First-principles data

According to SCAN, KCrS2 (P-3m1) (remark: another spin order may be lower) has a net moment per formula unit of 3.0 μB.

According to HSEsol, tetragonal AlCoLa2O6 (#123) has a net moment per formula unit of 0.00 μB.

According to r2SCAN meta-GGA, tetragonal Ir12MnCr3 (#123) has a net moment per formula unit of 6.34 μB.

At the DFT (PBE) level, CePdGa6 (P4/mmm) shows a net moment per formula unit of 0.00 μB.

According to HSE03, cubic GaCo2Ge (#225) has a net moment per formula unit of 1.84 μB.

At the r2SCAN meta-GGA level, tetragonal Zn4CdTe5 (#82) shows a net moment per formula unit of 0.00 μB.

According to r2SCAN meta-GGA, LiMg2AgC6 (P-1) has a net moment per formula unit of 0.00 μB.

At the r2SCAN+U level, La2VMoO6 (P21/c) shows a net moment per formula unit of 0.00 μB.

According to r2SCAN+rVV10, tetragonal Bi4Te2O9Br2 (#99) has a net moment per formula unit of 0.00 μB.

According to r2SCAN meta-GGA, hexagonal SnPdSc (#190) has a net moment per formula unit of 0.00 μB.

According to r2SCAN+rVV10, orthorhombic Rb2S3 (#36) has a net moment per formula unit of 0.00 μB.

According to r2SCAN meta-GGA, orthorhombic Ga2P3N7 (#18) has a net moment per formula unit of 0.00 μB.

At the r2SCAN+U level, monoclinic AmCr4La3O12 (#6) shows a net moment per formula unit of 6.0 μB.

At the r2SCAN+U level, monoclinic CrNaSi2O6 (#15) (remark: the magnetic order is undecided) shows a net moment per formula unit of 3.0 μB.

According to r2SCAN meta-GGA, trigonal In2Rh3Y (#164) has a net moment per formula unit of 0.00 μB.

At the r2SCAN+rVV10 level, rhombohedral In6Tl5AuCs8 (#167) shows a net moment per formula unit of 0.00 μB.

At the r2SCAN+rVV10 level, cubic Ba3Ge4Se (#215) shows a net moment per formula unit of 0.00 μB.

According to r2SCAN+SOC, orthorhombic CrSbO4 (#65) (remark: other calculations of this phase find no net moment) has a net moment per formula unit of 3.00 μB.

According to r2SCAN meta-GGA, monoclinic Ti2ZrO6 (#12) has a net moment per formula unit of 0.00 μB.

According to HSE06 hybrid DFT, rhombohedral BiTlF6 (#166) has a net moment per formula unit of 0.00 μB.

At the PBEsol+SOC level, monoclinic Au5Mo (#10) (remark: another spin order may be lower) shows a net moment per formula unit of 2.04 μB.

At the BLYP level, tetragonal CoIrSc2 (#123) shows a net moment per formula unit of 0.26 μB.

According to SOGGA11, rhombohedral NiRuMo2Si2 (#160) has a net moment per formula unit of 0.00 μB.

At the r2SCAN meta-GGA level, tetragonal PtFe8 (#139) shows a net moment per formula unit of 22.42 μB.